Computed values

At the r2SCAN level, Sc3Co2Ga4 (space group C2/m, monoclinic) (remark: metallic, and in good metals electrons carry most of the heat) shows a K/G of 1.74, a speed of longitudinal sound waves of 5.30 km/s, a speed of sound (transverse waves) of 3.02 km/s, an average sound velocity of 3.36 km/s, a Debye temperature θ_D of 390 K and a κ_L,min of 0.96 W/mK. At the r²SCAN+rVV10 level, La3BiTe3 (space group R-3, rhombohedral) shows a K/G of 2.07, a speed of longitudinal sound waves of 3.32 km/s, a speed of sound (transverse waves) of 1.80 km/s, an average sound velocity of 2.01 km/s, a Debye temperature θ_D of 180 K and a κ_L,min of 0.35 W/mK. At the r²SCAN+rVV10 level, SnGe2Se3 (space group P3m1) shows a K/G of 1.59, a speed of longitudinal sound waves of 3.50 km/s, a speed of sound (transverse waves) of 2.05 km/s, an average sound velocity of 2.27 km/s, a Debye temperature θ_D of 234 K and a κ_L,min of 0.50 W/mK. According to r2SCAN, Ba6Rh2Pt (space group P-31m) (remark: metallic, and in good metals electrons carry most of the heat) has a K/G of 2.50, a speed of longitudinal sound waves of 2.59 km/s, a speed of sound (transverse waves) of 1.32 km/s, an average sound velocity of 1.48 km/s, a Debye temperature θ_D of 128 K and a κ_L,min of 0.24 W/mK. According to r2SCAN, LaMg4Ir (space group Pmma, orthorhombic) (remark: metallic, and in good metals electrons carry most of the heat) has a K/G of 1.98, a speed of longitudinal sound waves of 4.11 km/s, a speed of sound (transverse waves) of 2.26 km/s, an average sound velocity of 2.52 km/s, a Debye temperature θ_D of 262 K and a κ_L,min of 0.59 W/mK. According to r2SCAN, Bi6TiO8(PO4)2 (space group C2, monoclinic) has a K/G of 1.57, a speed of longitudinal sound waves of 3.79 km/s, a speed of sound (transverse waves) of 2.22 km/s, an average sound velocity of 2.46 km/s, a Debye temperature θ_D of 305 K and a κ_L,min of 0.80 W/mK. At the r2SCAN level, cubic KSbF6 shows a K/G of 2.27, a speed of longitudinal sound waves of 3.00 km/s, a speed of sound (transverse waves) of 1.58 km/s, an average sound velocity of 1.77 km/s, a Debye temperature θ_D of 207 K and a κ_L,min of 0.53 W/mK. According to r2SCAN, Mg2HfRh4Ga (space group P4/mmm, tetragonal) (remark: metallic, and in good metals electrons carry most of the heat) has a K/G of 2.00, a speed of longitudinal sound waves of 5.37 km/s, a speed of sound (transverse waves) of 2.94 km/s, an average sound velocity of 3.28 km/s, a Debye temperature θ_D of 397 K and a κ_L,min of 1.0 W/mK. At the r2SCAN level, SrCu2O3 (space group Cmmm) shows a K/G of 2.08, a speed of longitudinal sound waves of 5.68 km/s, a speed of sound (transverse waves) of 3.08 km/s, an average sound velocity of 3.43 km/s, a Debye temperature θ_D of 433 K and a κ_L,min of 1.2 W/mK. Experimentally, SrCu2O3 (Cmmm) has a Debye temperature of 400 K (calorimetric, approximate value, low-temperature specific heat). According to r2SCAN, Mg2InPN4 (space group Pmn21, orthorhombic) has a K/G of 1.87, a speed of longitudinal sound waves of 7.84 km/s, a speed of sound (transverse waves) of 4.38 km/s, an average sound velocity of 4.88 km/s, a Debye temperature θ_D of 636 K and a κ_L,min of 1.8 W/mK. At the r²SCAN+rVV10 level, GaGeSe (space group R-3m, rhombohedral) shows a K/G of 1.60, a speed of longitudinal sound waves of 3.73 km/s, a speed of sound (transverse waves) of 2.18 km/s, an average sound velocity of 2.41 km/s, a Debye temperature θ_D of 249 K and a κ_L,min of 0.54 W/mK. At the r2SCAN level, Sc2WMoC3 (space group Cm, monoclinic) (remark: metallic, and in good metals electrons carry most of the heat) shows a K/G of 1.39, a speed of longitudinal sound waves of 6.74 km/s, a speed of sound (transverse waves) of 4.08 km/s, an average sound velocity of 4.51 km/s, a Debye temperature θ_D of 572 K and a κ_L,min of 1.5 W/mK. According to r2SCAN, langasite-type La3Zn3SbSi2O14 has a K/G of 2.91, a speed of longitudinal sound waves of 5.64 km/s, a speed of sound (transverse waves) of 2.74 km/s, an average sound velocity of 3.08 km/s, a Debye temperature θ_D of 387 K and a κ_L,min of 1.1 W/mK. According to r2SCAN, La2Pt8B (space group Amm2, orthorhombic) (remark: metallic, and in good metals electrons carry most of the heat) has a K/G of 2.92, a speed of longitudinal sound waves of 4.09 km/s, a speed of sound (transverse waves) of 1.98 km/s, an average sound velocity of 2.23 km/s, a Debye temperature θ_D of 253 K and a κ_L,min of 0.65 W/mK. At the r2SCAN level, Cu6InGe (space group P-6m2) (remark: metallic, and in good metals electrons carry most of the heat) shows a K/G of 2.83, a speed of longitudinal sound waves of 4.66 km/s, a speed of sound (transverse waves) of 2.28 km/s, an average sound velocity of 2.56 km/s, a Debye temperature θ_D of 323 K and a κ_L,min of 0.92 W/mK. According to r²SCAN+U, Ca5CoO6 (space group C2/m, monoclinic) has a K/G of 1.66, a speed of longitudinal sound waves of 7.72 km/s, a speed of sound (transverse waves) of 4.46 km/s, an average sound velocity of 4.95 km/s, a Debye temperature θ_D of 627 K and a κ_L,min of 1.7 W/mK. At the r²SCAN+rVV10 level, BaGaAlS4 (space group P4/nbm, tetragonal) shows a K/G of 1.77, a speed of longitudinal sound waves of 4.41 km/s, a speed of sound (transverse waves) of 2.50 km/s, an average sound velocity of 2.78 km/s, a Debye temperature θ_D of 282 K and a κ_L,min of 0.61 W/mK. According to r²SCAN+rVV10, CuAu2SnTe4 (space group I-42m, tetragonal) (remark: metallic, and in good metals electrons carry most of the heat) has a K/G of 3.98, a speed of longitudinal sound waves of 3.21 km/s, a speed of sound (transverse waves) of 1.40 km/s, an average sound velocity of 1.58 km/s, a Debye temperature θ_D of 151 K and a κ_L,min of 0.35 W/mK. According to r2SCAN, LaIrSn2 (space group Immm, orthorhombic) (remark: metallic, and in good metals electrons carry most of the heat) has a K/G of 2.51, a speed of longitudinal sound waves of 3.99 km/s, a speed of sound (transverse waves) of 2.04 km/s, an average sound velocity of 2.28 km/s, a Debye temperature θ_D of 234 K and a κ_L,min of 0.53 W/mK. At the r2SCAN level, TiTaMnRu (space group P4mm, tetragonal) (remark: metallic, and in good metals electrons carry most of the heat) shows a K/G of 1.97, a speed of longitudinal sound waves of 5.97 km/s, a speed of sound (transverse waves) of 3.29 km/s, an average sound velocity of 3.66 km/s, a Debye temperature θ_D of 449 K and a κ_L,min of 1.2 W/mK. According to r2SCAN, BaAgF6 (space group P-1, triclinic) has a K/G of 1.93, a speed of longitudinal sound waves of 3.72 km/s, a speed of sound (transverse waves) of 2.06 km/s, an average sound velocity of 2.30 km/s, a Debye temperature θ_D of 281 K and a κ_L,min of 0.74 W/mK. At the r2SCAN level, Pd2ZrSb (space group P63/mmc, hexagonal) (remark: metallic, and in good metals electrons carry most of the heat) shows a K/G of 3.72, a speed of longitudinal sound waves of 4.62 km/s, a speed of sound (transverse waves) of 2.06 km/s, an average sound velocity of 2.32 km/s, a Debye temperature θ_D of 260 K and a κ_L,min of 0.69 W/mK. According to r²SCAN+rVV10, YAgP2S6 (space group P-31c, trigonal) has a K/G of 1.89, a speed of longitudinal sound waves of 3.78 km/s, a speed of sound (transverse waves) of 2.11 km/s, an average sound velocity of 2.35 km/s, a Debye temperature θ_D of 248 K and a κ_L,min of 0.56 W/mK. According to r2SCAN, BaCa2MoN4 (space group Pbca) has a K/G of 1.87, a speed of longitudinal sound waves of 5.34 km/s, a speed of sound (transverse waves) of 2.99 km/s, an average sound velocity of 3.32 km/s, a Debye temperature θ_D of 382 K and a κ_L,min of 0.94 W/mK.